HfNb (P2<sub>1</sub>/m) by PET-OMat-S (machine-learned potential) => lowest optical phonon at the zone centre (negative if imaginary) 67.01 cm⁻¹
D03 Cu<sub>3</sub>Al, under uniaxial strain of -1% in the [001] direction by LDA => lowest optical phonon at the zone centre (negative if imaginary) 165.7 cm⁻¹
CsBaAs (P4/nmm) by PET-OMat-S+D3(BJ) (machine-learned potential) => lowest optical phonon at the zone centre (negative if imaginary) 35.50 cm⁻¹
Ca3Sc2O6 (I4/mmm), on the lattice of Ca3Al2O6 by GGA-PBEsol => lowest optical phonon at the zone centre (negative if imaginary) 51.79 cm⁻¹, mean electronic relative permittivity 4.325, long-wavelength refractive index (mean over directions) 2.080, birefringence (extraordinary less ordinary index) -0.022
BaC4O4 (I41/amd) by MACE-MPA-0 (machine-learned potential) => lowest optical phonon at the zone centre (negative if imaginary) 51.22 cm⁻¹
L12 MnNi3 (Pm-3m) by HSE => lowest optical phonon at the zone centre (negative if imaginary) 206.7 cm⁻¹
CsNaHgSe<sub>2</sub> (I-4m2), cell parameters taken from CsNaHgTe<sub>2</sub> by vdW-DF-C09 => lowest optical phonon at the zone centre (negative if imaginary) 26.99 cm⁻¹
Mg3CdSSeTe2 (Cm) by GGA-PBEsol => lowest optical phonon at the zone centre (negative if imaginary) 52.30 cm⁻¹, mean electronic relative permittivity 5.724, long-wavelength refractive index (mean over directions) 2.393
ordered Mo<sub>0.5</sub>W<sub>0.5</sub>Ge<sub>2</sub> (Cmmm), external pressure of 3 GPa by HSE => lowest optical phonon at the zone centre (negative if imaginary) 137.6 cm⁻¹
magnesium orthogermanate (Imma), cell parameters taken from Mg<sub>2</sub>SiO<sub>4</sub> by rigid-ion Morse (force field) => lowest optical phonon at the zone centre (negative if imaginary) 163.6 cm⁻¹
FeRh3Al2 (P4/mmm), -3% uniaxial strain along [100] by GGA-PBEsol => lowest optical phonon at the zone centre (negative if imaginary) 121.1 cm⁻¹
ZrMo2O8 (Pmn21) by r²SCAN => lowest optical phonon at the zone centre (negative if imaginary) 31.44 cm⁻¹, mean electronic relative permittivity 3.462, long-wavelength refractive index (mean over directions) 1.861
BeZn<sub>3</sub>S<sub>2</sub>Se<sub>2</sub> (Amm2) by PET-OMat-S (machine-learned potential) => lowest optical phonon at the zone centre (negative if imaginary) 60.97 cm⁻¹
1T-hafnium ditelluride (P-3m1), external pressure of 1 GPa by LDA => lowest optical phonon at the zone centre (negative if imaginary) 107.6 cm⁻¹
TiNbRu3Ag (Amm2) by GGA-PBEsol => lowest optical phonon at the zone centre (negative if imaginary) 64.62 cm⁻¹
TiCr<sub>2</sub> (Fd-3m), strained +2.25% in shear between [001] and [110] by r²SCAN => lowest optical phonon at the zone centre (negative if imaginary) 234.8 cm⁻¹
ordered Ba<sub>0.25</sub>Sr<sub>0.75</sub>O (Pm-3m) by r²SCAN => lowest optical phonon at the zone centre (negative if imaginary) 86.61 cm⁻¹
NiCuGa2 (I-4m2) by r²SCAN => lowest optical phonon at the zone centre (negative if imaginary) 132.4 cm⁻¹
KN3 (R-3m) by WC => lowest optical phonon at the zone centre (negative if imaginary) 130.0 cm⁻¹
C12H8Br2AuN4 (No. 2) by rVV10 => lowest optical phonon at the zone centre (negative if imaginary) 41.67 cm⁻¹
Cd4Hg2S3TeSe2 (Cm), -2.4% biaxial strain in the (001) plane by r²SCAN => lowest optical phonon at the zone centre (negative if imaginary) 18.07 cm⁻¹
HfAl<sub>2</sub>Mn<sub>3</sub> (P4/mmm), strained +1.8% in shear between [100] and [001] by GGA-PBEsol (remark: doubtful: it relaxed to a cell whose proportions differ from the given one's by over 8%) => lowest optical phonon at the zone centre (negative if imaginary) 119.6 cm⁻¹
ordered Hg<sub>0.6</sub>Zn<sub>0.4</sub>Se (R3m) by optPBE-vdW => lowest optical phonon at the zone centre (negative if imaginary) 14.23 cm⁻¹
Pb<sub>7</sub>SSe<sub>5</sub>Te (R3m) by PET-OMat-S (machine-learned potential) => lowest optical phonon at the zone centre (negative if imaginary) 18.14 cm⁻¹
Ba2SnPbO6 (C2/m), -2% uniaxial strain along [100] by r²SCAN => lowest optical phonon at the zone centre (negative if imaginary) 35.34 cm⁻¹
Sr<sub>2</sub>IrRhIn<sub>4</sub> (Amm2) by PET-OMat-S (machine-learned potential) => lowest optical phonon at the zone centre (negative if imaginary) 64.90 cm⁻¹
Ca4SeTe3 (Cmmm) by HSE => lowest optical phonon at the zone centre (negative if imaginary) 61.04 cm⁻¹
zincblende boron phosphide, strained +4.5% in shear between [001] and [110] by GGA-PBEsol => lowest optical phonon at the zone centre (negative if imaginary) 785.9 cm⁻¹, mean electronic relative permittivity 9.389, mean lattice thermal conductivity at 300 K 469.3 W/(m K), mean lattice thermal conductivity at 300 K with a single isotope of each element 528.8 W/(m K), long-wavelength refractive index (mean over directions) 3.064; vs lab value: unstrained BP (F-43m): electronic permittivity = 7.8 (300 K), thermal conductivity = 540 W/(m K), refractive index = 3 (at 632.8 nm, 298 K, Brewster angle)
LuCuO2 (R-3m), -1% biaxial strain in the (10-10) plane by GGA-PBEsol => lowest optical phonon at the zone centre (negative if imaginary) 108.6 cm⁻¹
Rb<sub>2</sub>SiH<sub>6</sub> (Fm-3m) by GGA-PBEsol => lowest optical phonon at the zone centre (negative if imaginary) 87.59 cm⁻¹, mean electronic relative permittivity 3.111, long-wavelength refractive index (mean over directions) 1.764, birefringence (extraordinary less ordinary index) 0.000
BaSrBi2O2Te3 (Cm) by HSE => lowest optical phonon at the zone centre (negative if imaginary) 40.76 cm⁻¹
RaAu<sub>2</sub>Cl<sub>6</sub> (Immm) by r²SCAN => lowest optical phonon at the zone centre (negative if imaginary) 10.91 cm⁻¹